Computed values

With r²SCAN, we obtain for V2Pd4Au3 [C2/m, monoclinic] a net magnetization of 0.00 Bohr magnetons per atom.
Calculations on Fe5RhPd4 [P4/mmm, tetragonal] with r²SCAN yield a net magnetization of 1.82 Bohr magnetons per atom.
With r²SCAN, we obtain for TiGeO4 [F-43m, cubic] a net magnetization of 0.00 Bohr magnetons per atom.
Calculations on NaLaEuF6 [P3, trigonal] with r²SCAN yield a net magnetization of 0.78 Bohr magnetons per atom.
With r2SCAN+rVV10, we obtain for trigonal GST-225 a net magnetization of 0.00 Bohr magnetons per atom.
With GGA-PBEsol, we obtain for RuFe8 [I4/mmm] (remark: doubtful) a net magnetization of 0.09 Bohr magnetons per atom.
With r2SCAN+U, we obtain for LaPu2F11 [Ibam] a net magnetization of 0.00 Bohr magnetons per atom.
With GGA-PBEsol, we obtain for CsNpCuS3 [Cmcm, orthorhombic] a net magnetization of 0.50 Bohr magnetons per atom.
With r2SCAN+U, we obtain for tungsten dioxide [P212121, orthorhombic] a net magnetization of 0.00 Bohr magnetons per atom.
With LDA, we obtain for Mn2Fe3Pt2Ni3 [P4/mmm] (remark: doubtful) a net magnetization of 0.36 Bohr magnetons per atom.
With r²SCAN, we obtain for iron digermanide [P4/mmm, tetragonal] a net magnetization of 0.61 Bohr magnetons per atom.
Calculations on Ti3S4F [P1] with r2SCAN+rVV10 yield a net magnetization of 0.03 Bohr magnetons per atom.
Calculations on Zr2BeBC2 [R-3m] with r²SCAN yield a net magnetization of 0.00 Bohr magnetons per atom.
With r2SCAN+rVV10, we obtain for CuNiFeS4 [Imma] a net magnetization of 0.20 Bohr magnetons per atom.
With r²SCAN, we obtain for Co4Cu3 [R-3m, rhombohedral] a net magnetization of 1.01 Bohr magnetons per atom.
With r²SCAN, we obtain for Mn2Ni3Si3 [P63/mmc, hexagonal] a net magnetization of 0.00 Bohr magnetons per atom.
With r²SCAN, we obtain for TlLaO3 [P3m1, trigonal] a net magnetization of 0.00 Bohr magnetons per atom.
Calculations on Y2Re3Ru [P63/mmc, hexagonal] with r²SCAN yield a net magnetization of 0.00 Bohr magnetons per atom.
With r²SCAN, we obtain for ZrMnPt2 [Pmmm, orthorhombic] (biaxially strained by -0.5% in the (001) plane) (remark: not the ground state) a net magnetization of 0.00 Bohr magnetons per atom.
With r²SCAN, we obtain for güggenite (Cu2MgO3) a net magnetization of 0.00 Bohr magnetons per atom.
With r²SCAN, we obtain for CuCrTeO6 [P42nm, tetragonal] a net magnetization of 0.11 Bohr magnetons per atom.
Calculations on Sc29S35 [R-3, rhombohedral] with r2SCAN+rVV10 yield a net magnetization of 0.00 Bohr magnetons per atom.
Calculations on Sc5Zr3N8 [R-3m] with r²SCAN yield a net magnetization of 0.00 Bohr magnetons per atom.
With r²SCAN, we obtain for FeNi3Si8 [Pm-3m, cubic] a net magnetization of 0.00 Bohr magnetons per atom.